Al3Ru2 (I4/mmm, No. 139) (biaxial ε∥ = -3%, (110) plane) was studied in PBEsol+DMFT, where its electronic specific-heat coefficient γ equals 2.920 mJ/(mol K²).
Within DFT (r2SCAN), AuNiPt4 (P4/mmm, No. 123) is found to have a formation energy relative to the convex hull of 31 meV atom⁻¹, a cohesive energy Ec of 5.17 eV per atom, a density of states at the Fermi level of 0.65 per eV per atom, an unenhanced Sommerfeld coefficient γ of 9.24 mJ/(mol K²), a ρ of 19.21 g cm⁻³ and a SOC-corrected formation energy of -0.034 eV per atom.
Within DFT (r2SCAN), CrNiV2 (P4/mmm, No. 123) is found to have a formation energy relative to the convex hull of 81 meV atom⁻¹, a cohesive energy Ec of 4.43 eV per atom, a density of states at the Fermi level of 0.57 per eV per atom, an unenhanced Sommerfeld coefficient γ of 5.40 mJ/(mol K²) and a ρ of 7.14 g cm⁻³.
Within PBEsol+DMFT, Co4FeRh (Amm2, No. 38) is found to have an electronic specific-heat coefficient γ of 67.14 mJ/(mol K²).
Within DFT (r2SCAN), zinc carbonate (ZnCO3) (Pnma, No. 62) is found to have an entropy of lattice vibrations at 50 K of 5.0 J/(mol K), an entropy of lattice vibrations at 100 K of 21.0 J/(mol K), an entropy of lattice vibrations at 200 K of 56.0 J/(mol K), an entropy of lattice vibrations at 298 K of 84.5 J/(mol K), an entropy of lattice vibrations at 600 K of 148.0 J/(mol K) and an entropy of lattice vibrations at 1000 K of 204.5 J/(mol K). As measured, ZnCO3 (smithsonite, R-3c) has a standard entropy of 82.4 J/(mol K) (298 K).
Cu3AsSe4 (Pmn21) was studied in DFT (r2SCAN), where its formation energy relative to the convex hull equals 8 meV atom⁻¹, its cohesive energy Ec equals 3.27 eV per atom, its density of states at the Fermi level equals 0.17 per eV per atom, its unenhanced Sommerfeld coefficient γ equals 3.28 mJ/(mol K²) and its ρ equals 5.66 g cm⁻³. Measurements on Cu3AsSe4 (I-42m) find a density of 5.61 g/cm³.
C3Mo2Ti2 (P-1, No. 2) was studied in PBEsol+DMFT, where its electronic specific-heat coefficient γ equals 8.484 mJ/(mol K²).
AsCoLi (P4/nmm, No. 129) was studied in DFT (r2SCAN), where its entropy of lattice vibrations at 50 K equals 5.1 J/(mol K), its entropy of lattice vibrations at 100 K equals 20.4 J/(mol K), its entropy of lattice vibrations at 200 K equals 53.7 J/(mol K), its entropy of lattice vibrations at 298 K equals 79.2 J/(mol K), its entropy of lattice vibrations at 600 K equals 128.4 J/(mol K) and its entropy of lattice vibrations at 1000 K equals 166.2 J/(mol K).
Hf9W4Se (P63/mmc) was studied in DFT (r2SCAN), where its formation energy relative to the convex hull equals 6 meV atom⁻¹, its cohesive energy Ec equals 6.81 eV per atom, its density of states at the Fermi level equals 0.73 per eV per atom, its unenhanced Sommerfeld coefficient γ equals 23.9 mJ/(mol K²), its ρ equals 14.13 g cm⁻³ and its SOC-corrected formation energy equals -0.262 eV per atom.
hcp rhodium metal (Rh) (P63/mmc, No. 194) was studied in PET-OMAD-S (machine-learned potential), where its entropy S at T = 298.15 K equals 30.84 J/(mol K). In experiments on Rh (fcc, Fm-3m), the standard entropy is 31.51 J/(mol K) (298.15 K).
SrPuO4 (C2/m) was studied in DFT (r2SCAN), where its constant-volume heat capacity at 50 K equals 20.4 J/(mol K), its constant-volume heat capacity at 100 K equals 52.8 J/(mol K), its constant-volume heat capacity at 200 K equals 99.0 J/(mol K), its constant-volume heat capacity at 298 K equals 120.6 J/(mol K), its constant-volume heat capacity at 600 K equals 141.0 J/(mol K) and its constant-volume heat capacity at 1000 K equals 146.4 J/(mol K).
Within r2SCAN+U, AgCl6MgMn (P-31c, No. 163) is found to have a formation energy relative to the convex hull of 23 meV atom⁻¹, a density of states at the Fermi level of 0.24 per eV per atom, an unenhanced Sommerfeld coefficient γ of 5.04 mJ/(mol K²) and a ρ of 3.31 g cm⁻³.
Ag7Co3 (C2/m, No. 12) was studied in PBEsol+DMFT, where its electronic specific-heat coefficient γ equals 178.2 mJ/(mol K²).
CaF4V (C2/c, No. 15) was studied in r2SCAN+U, where its entropy of lattice vibrations at 50 K equals 7.2 J/(mol K), its entropy of lattice vibrations at 100 K equals 33.0 J/(mol K), its entropy of lattice vibrations at 200 K equals 92.4 J/(mol K), its entropy of lattice vibrations at 298 K equals 140.4 J/(mol K), its entropy of lattice vibrations at 600 K equals 236.4 J/(mol K) and its entropy of lattice vibrations at 1000 K equals 311.4 J/(mol K).
Within PBEsol+DMFT, the (110) face of AlCrFe2 (P4/mmm, No. 123) (5.9 Å slab) is found to have an electronic specific-heat coefficient γ of 15.140 mJ/(mol K²).
BaCu3O4 (Cmmm, No. 65) was studied in PBEsol+DMFT, where its electronic specific-heat coefficient γ equals 24.184 mJ/(mol K²).